{"formula": "Co3RhTe8", "sg": "C2/m, #12", "xc": "r2SCAN+rVV10", "remark": "metallic, and in good metals electrons carry most of the heat", "K/G": 2.21, "compressional wave velocity [km s⁻¹]": 3.34, "speed of sound (transverse waves) [km s⁻¹]": 1.78, "average acoustic velocity [km s⁻¹]": 1.98, "characteristic Debye temperature Θ [K]": 208, "minimum lattice thermal conductivity κ_min [W/m·K]": 0.48}
{"formula": "BaAg2ZrS4", "sg": "I222, #23", "xc": "r2SCAN and r2SCAN+rVV10", "remark": "signs depend on the cell's orientation", "EO coefficient r52 [pm/V]": 6.49, "EO coefficient r63 [pm/V]": 5.04, "EO coefficient r41 [pm/V]": 4.96}
{"formula": "TaNb2VN4", "sg": "P3m1", "xc": "N12", "DOS near E_F (about ±0.2 eV) [states/eV per atom]": 0.132}
{"formula": "Ce3Pa2PuP6", "sg": "C2/m, #12", "xc": "r²SCAN", "net magnetic moment μ [μ_B/atom]": 0.00}